Compound  Symmetry  Case  Functional  Remark  Result
SrFe(SeO4)2  P-1  -  r²SCAN+U  -  hull distance 94 meV atom⁻¹; crystallographic density D$_x$ 4.57 g/cm³
CuBi$_2$O$_4$  I4/mmm  In$_{Cu}$, 1 in 5  HSE06  -  electronic density of states near the Fermi level (within about 0.4 eV) 0.064 states/eV per atom
BaMnFeF7  P21/c  (010) surface, ending in F over F and Mn, from the bulk band edges  HSE06  -  surface ionization potential (IP) 7.7 eV
Sc2ZrB5  Cmcm  -  r²SCAN  the magnetic order is undecided  largest local moment 0.13 Bohr magnetons; saturation magnetization 0.05 T; absolute value of the spin polarization at E$_F$ 22 %
MnLaFrTe$_3$  Cmcm  -  r²SCAN+rVV10  -  principal component of the electric field gradient at the manganese site -2.88 ×10²¹ V/m²; Mn-site field-gradient asymmetry parameter 0.14; magnitude of e²qQ/h at the Mn site 23.0 MHz; maximum manganese nuclear quadrupole resonance (NQR) frequency 6.88 MHz
CdCs$_3$Cl$_5$(110) surface  I4/mcm  outermost layer CsCl$_2$, subsurface Cs$_2$Cd$_2$Cl$_4$, from the bulk band edges  HSE06  -  E$_{vac}$ − E$_{CBM}$ 1.7 eV
Ga$_2$Ir$_2$SrB  P4/mmm  -  r²SCAN  -  formation energy from the elements -0.6 eV atom⁻¹
AgSO$_3$  P2$_1$/c  -  r²SCAN  -  C46 1.3 GPa